Computed values

- AgLa2N (Cmcm, no. 63): r²SCAN La-5d N(EF) per eV per La atom 0.90, La-4f N(EF) per eV per La atom 0.11, Ag-4d N(EF) per eV per Ag atom 0.037, N-2p N(EF) per eV per N atom 0.11
- VCr2Co5 (I4/mmm): r²SCAN V-3d N(EF) per eV per V atom 0.30, Cr-3d N(EF) per eV per Cr atom 0.46, Co-3d N(EF) per eV per Co atom 0.63
- AuCuSc2C (P4/mmm, no. 123): r²SCAN Sc-3d N(EF) per eV per Sc atom 0.70, Cu-3d N(EF) per eV per Cu atom 0.20, Au-5d N(EF) per eV per Au atom 0.045, C-2p N(EF) per eV per C atom 0.26
- ZnHf4Mg (P4/mmm, no. 123): r²SCAN Hf-5d N(EF) per eV per Hf atom 0.85, Zn-3d N(EF) per eV per Zn atom 0.019
- Ga4Pt2YGd (Amm2, no. 38): r²SCAN Gd-5d N(EF) per eV per Gd atom 0.57, Gd-4f N(EF) per eV per Gd atom 0.028, Y-4d N(EF) per eV per Y atom 0.57, Pt-5d N(EF) per eV per Pt atom 0.17, Ga-4s N(EF) per eV per Ga atom 0.024, Ga-4p N(EF) per eV per Ga atom 0.24
- SnRuMg (Imma, no. 74): r²SCAN Ru-4d N(EF) per eV per Ru atom 0.77, Sn-5s N(EF) per eV per Sn atom 0.030, Sn-5p N(EF) per eV per Sn atom 0.31
- Cu (P6/mmm): r²SCAN Cu-3d N(EF) per eV per Cu atom 0.093
- SrAu2Sn3 (C2/m): r²SCAN Sr-4d N(EF) per eV per Sr atom 0.31, Au-5d N(EF) per eV per Au atom 0.072, Sn-5s N(EF) per eV per Sn atom 0.047, Sn-5p N(EF) per eV per Sn atom 0.38
- GaCuBa (P213, no. 198): r²SCAN Ba-5d N(EF) per eV per Ba atom 0.30, Cu-3d N(EF) per eV per Cu atom 0.040, Ga-4s N(EF) per eV per Ga atom 0.014, Ga-4p N(EF) per eV per Ga atom 0.29
- Fe2LaSiP (I4mm, no. 107): r²SCAN La-5d N(EF) per eV per La atom 0.31, La-4f N(EF) per eV per La atom 0.062, Fe-3d N(EF) per eV per Fe atom 0.56, Si-3p N(EF) per eV per Si atom 0.11, P-3p N(EF) per eV per P atom 0.080
- La3RhAg (Cmcm): r²SCAN La-5d N(EF) per eV per La atom 1.33, La-4f N(EF) per eV per La atom 0.12, Rh-4d N(EF) per eV per Rh atom 0.22, Ag-4d N(EF) per eV per Ag atom 0.076
- InMgSc3 (Cmcm, no. 63): r²SCAN Sc-3d N(EF) per eV per Sc atom 0.86, In-5s N(EF) per eV per In atom 0.006, In-5p N(EF) per eV per In atom 0.18
- Sn6ThCe (P4/mmm, no. 123): r²SCAN Ce-5d N(EF) per eV per Ce atom 0.41, Ce-4f N(EF) per eV per Ce atom 1.54, Th-6d N(EF) per eV per Th atom 0.41, Th-5f N(EF) per eV per Th atom 0.53, Sn-5s N(EF) per eV per Sn atom 0.065, Sn-5p N(EF) per eV per Sn atom 0.38
- Pt5Ti3 (Fmmm, no. 69): r²SCAN Ti-3d N(EF) per eV per Ti atom 0.65, Pt-5d N(EF) per eV per Pt atom 0.25
- Ga6Fe6Mg (Immm, no. 71): r²SCAN Fe-3d N(EF) per eV per Fe atom 0.52, Ga-4s N(EF) per eV per Ga atom 0.029, Ga-4p N(EF) per eV per Ga atom 0.24
- Ru4NbHf3 (Pmmm, no. 47): r²SCAN Hf-5d N(EF) per eV per Hf atom 0.19, Nb-4d N(EF) per eV per Nb atom 0.90, Ru-4d N(EF) per eV per Ru atom 0.50
- NiRh5Zn6 (Immm): r²SCAN Ni-3d N(EF) per eV per Ni atom 0.67, Rh-4d N(EF) per eV per Rh atom 0.67, Zn-3d N(EF) per eV per Zn atom 0.020
- Mn2CuSn2 (Pmma): r²SCAN Mn-3d N(EF) per eV per Mn atom 0.56, Cu-3d N(EF) per eV per Cu atom 0.080, Sn-5s N(EF) per eV per Sn atom 0.036, Sn-5p N(EF) per eV per Sn atom 0.28
- Pt2PdMg6 (P-3m1, no. 164): r²SCAN Pd-4d N(EF) per eV per Pd atom 0.16, Pt-5d N(EF) per eV per Pt atom 0.20
- Ca2Pd15Ag2 (R-3m): r²SCAN Ca-3d N(EF) per eV per Ca atom 0.12, Pd-4d N(EF) per eV per Pd atom 1.12, Ag-4d N(EF) per eV per Ag atom 0.061
- LaAu10Zn2 (Fmmm): r²SCAN La-5d N(EF) per eV per La atom 0.51, La-4f N(EF) per eV per La atom 0.10, Au-5d N(EF) per eV per Au atom 0.068, Zn-3d N(EF) per eV per Zn atom 0.008
- AlIr3Hf2 (P63/mmc, no. 194): r²SCAN Hf-5d N(EF) per eV per Hf atom 0.71, Ir-5d N(EF) per eV per Ir atom 0.46, Al-3p N(EF) per eV per Al atom 0.48
- Ga2Rh5Si (Pbam, no. 55): r²SCAN Rh-4d N(EF) per eV per Rh atom 0.59, Ga-4s N(EF) per eV per Ga atom 0.017, Ga-4p N(EF) per eV per Ga atom 0.052, Si-3p N(EF) per eV per Si atom 0.094
- RhGeRuO6 (P42nm, no. 102): r²SCAN Rh-4d N(EF) per eV per Rh atom 0.53, Ge-4s N(EF) per eV per Ge atom 0.002, Ge-4p N(EF) per eV per Ge atom 0.011, Ru-4d N(EF) per eV per Ru atom 0.33, O-2p N(EF) per eV per O atom 0.12